DFT results

Calculations on Gd3CuO6 (space group P-1) (element: Cu) with harmonic phonons (r2SCAN+U, with PBEsol's Born charges) yield an ω_upper/ω_lower of the lowest-lying phonon gap (r2SCAN+U, 1 if none) of 1.02, a zero-point energy (r2SCAN+U) of 58.1 meV/atom, a lattice vibrational entropy at 298 K from r²SCAN+U harmonic phonons of 221 J/(mol K), a harmonic isochoric heat capacity at 298 K from r2SCAN with a Hubbard U correction of 201 J/(mol K), a centroid of the Cu partial vibrational DOS (r2SCAN+U) of 273 cm-1 and a Cu mean force constant ⟨F⟩ from r2SCAN+U of 372.2 N/m.